{"formula": "C11H15AgCl2N2O6S", "sg": "#4", "xc": "r²SCAN+rVV10", "E_hull [meV atom⁻¹]": 237, "cohesive energy Ec [eV atom⁻¹]": 4.51, "ρ [g/cm^3]": 2.04}
{"formula": "NaPdF4", "sg": "#14", "xc": "r²SCAN", "E_hull [meV atom⁻¹]": 11, "cohesive energy Ec [eV atom⁻¹]": 3.48, "ρ [g/cm^3]": 4.19}
{"formula": "Cu2(CH4N2S)(CN)2", "sg": "#4", "xc": "r²SCAN", "E_hull [meV atom⁻¹]": 170, "cohesive energy Ec [eV atom⁻¹]": 4.46, "ρ [g/cm^3]": 2.50}
{"formula": "Li8TiO6", "sg": "#185", "xc": "r²SCAN", "E_hull [meV atom⁻¹]": 9, "cohesive energy Ec [eV atom⁻¹]": 4.63, "ρ [g/cm^3]": 2.34}
{"formula": "RaNiAtO6", "sg": "#5", "xc": "r²SCAN+U", "E_hull [meV atom⁻¹]": 69, "ρ [g/cm^3]": 6.80, "ΔHf (incl. SOC) [eV atom⁻¹]": -1.085}
{"formula": "Tb3CuSnSe7", "sg": "P63", "lab value": "density = 7.0319 g/cm³ (hexagonal, calculated from lattice parameters)", "xc": "r²SCAN", "remark": "4f levels left out", "E_hull [meV atom⁻¹]": 17, "ρ [g/cm^3]": 6.85, "ΔHf (incl. SOC) [eV atom⁻¹]": -1.494}
{"formula": "NaTl2AsCl6", "sg": "#148", "xc": "r²SCAN+rVV10", "E_hull [meV atom⁻¹]": 30, "cohesive energy Ec [eV atom⁻¹]": 2.93, "ρ [g/cm^3]": 4.51, "ΔHf (incl. SOC) [eV atom⁻¹]": -1.215}
{"formula": "La2PdS3", "sg": "#15", "xc": "r²SCAN+rVV10", "E_hull [meV atom⁻¹]": 92, "cohesive energy Ec [eV atom⁻¹]": 5.71, "ρ [g/cm^3]": 5.29}
{"formula": "AuSeCl7", "sg": "#14", "xc": "r²SCAN+rVV10", "E_hull [meV atom⁻¹]": 0.0, "cohesive energy Ec [eV atom⁻¹]": 2.25, "ρ [g/cm^3]": 3.64, "ΔHf (incl. SOC) [eV atom⁻¹]": -0.513}
{"formula": "zinc-blende CuCl", "sg": "F-43m", "lab value": "cohesive energy = 143 kcal/mol, or 3.1 eV per atom, density = 4.14 g/cm³ (cubic, 298 K)", "xc": "r²SCAN", "E_hull [meV atom⁻¹]": 53, "cohesive energy Ec [eV atom⁻¹]": 3.15, "ρ [g/cm^3]": 4.28}
{"formula": "Na3Cr3GeSe8", "sg": "#166", "xc": "r²SCAN", "E_hull [meV atom⁻¹]": 16, "cohesive energy Ec [eV atom⁻¹]": 3.45, "ρ [g/cm^3]": 4.68}
{"formula": "AuTiS2", "sg": "#194", "xc": "r²SCAN", "E_hull [meV atom⁻¹]": 49, "cohesive energy Ec [eV atom⁻¹]": 4.58, "ρ [g/cm^3]": 6.73, "ΔHf (incl. SOC) [eV atom⁻¹]": -1.066}